Crystal & Space group & System & Theory & Result \\
\hline
Rb2SrPu2O7 & Aem2, orthorhombic & - & r2SCAN+U & electrons per atom (filled shells, Rb 4p) 5.9; band centre from the valence band top (filled shells, Rb 4p) -9.88 eV; electrons per atom (filled shells, Pu 6d) 1.6; band centre from the valence band top (filled shells, Pu 6d) -3.23 eV; electrons per atom (filled shells, Pu 5f) 4.7; band centre from the valence band top (filled shells, Pu 5f) -1.70 eV \\
V3Rh5 & Amm2, orthorhombic & - & SevenNet-l3i5 (machine-learned potential) & shear modulus (Hill average) 39.33 GPa; Young's modulus (Hill average) 111.5 GPa; Poisson's ratio (Hill average) 0.417; longitudinal speed of sound in a polycrystal 5.262 km/s; transverse speed of sound in a polycrystal 1.985 km/s; elastic Debye temperature 279.0 K \\
ordered Cd0.8Hg0.2Te & R3m, rhombohedral & - & PBEsol & lowest optical phonon at the zone centre (negative if imaginary) 18.16 cm⁻¹; mean lattice thermal conductivity at 300 K 2.415 W/(m K); lattice thermal conductivity across the c axis at 300 K 2.619 W/(m K); mean lattice thermal conductivity at 300 K with a single isotope of each element 2.439 W/(m K) \\
BaSrInNbO6 & F-43m, cubic & - & r2SCAN & powder d 0.28 pm/V; largest d with pump and harmonic polarised alike 0.38 pm/V; refractive index 2.095; Miller ratio 0.007 pm/V \\
spinel CuRh2S4 & - & - & r2SCAN & spread of the superconducting gap over the Fermi surface in r2SCAN, with any correction for spin-orbit coupling 28 %; London penetration depth without defects in r2SCAN, with any correction for spin-orbit coupling 133 nm; coherence length without defects in r2SCAN, with any correction for spin-orbit coupling 48 nm; product of λ and the phonons' mean square energy in r2SCAN, with any correction for spin-orbit coupling 324 meV²; logarithmic mean energy of the phonons that couple in r2SCAN, with any correction for spin-orbit coupling 16.0 meV \\
(100) Rb2CuAuCl6 surface & I4/mmm, tetragonal & 10.5 Å film & HSE06 & mean distance to the nearest neighbour 2.502 Å; distance between the film's outermost nuclei 10.63 Å; shortest distance between two atoms 2.131 Å \\
VCr2Ge & Ama2, orthorhombic & - & r2SCAN & site moments (V) -0.69 μB \\
MgScPtCu & F-43m & - & LDA & lowest optical phonon at the zone centre (negative if imaginary) 95.69 cm⁻¹ \\
braunite Mn7SiO12 & - & - & revPBE & spin moment of Mn 3.92 μB \\
rhombohedral Ba2BiTaO6 & - & - & r2SCAN & lowest optical phonon at the zone centre (negative if imaginary) 25.07 cm⁻¹ \\
Ti3PdPtIn3 & P-6 & - & r2SCAN & states at Fermi level with spin-orbit coupling 0.39 per eV per atom \\
filled skutterudite CeFe4Sb12 & - & - & r2SCAN & field gradient Vzz (Fe) 4.49 ×10²¹ V/m²; field gradient's asymmetry (Fe) 0.12; field gradient Vzz (Sb) -21.6 ×10²¹ V/m²; field gradient's asymmetry (Sb) 0.32; quadrupole coupling size (Sb) 283 MHz; highest NQR line (Sb) 83.4 MHz \\